Calculated properties

SrY4Pt4Au (Cmcm) by r2SCAN+rVV10 → unit cell volume (40 atoms) 924.0 Å³
NaLiSnTeO6 (R3) by DFT-HSE06 → cell volume V (hexagonal axes) 330.0 Å³, number of atoms in the cell 30
monoclinic Rb₂MgZnSTe₂ (Cm, #8) by PET-OMAD-S (machine-learned potential) → unit-cell volume (14 atoms) 445.8 Å³
CuW3O9 (P4/mmm) by DFT-r2SCAN → cell volume (Z = 1) 172.5 Å³, volume per atom 13.27 Å³
monoclinic tantalum chromium carbide Ta₂Cr₂C₃ (C2/m, #12) by DFT-r2SCAN → volume of the unit cell (14 atoms) 154.8 Å³
Sc2CoCu (Fm-3m) by DFT-r2SCAN → unit-cell volume (Z = 4) 261.3 Å³
trigonal lanthanum lutetium copper oxide LaLuCu₂O₄ (P-3m1, #164) by mBEEF → unit cell volume 131.0 Å³, number of formula units Z 1
rhombohedral gallium aluminum phosphide Ga₄Al₃P₇ (R3m, #160) by DFT-r2SCAN → volume of the conventional unit cell (hexagonal axes, 42 atoms) 856.2 Å³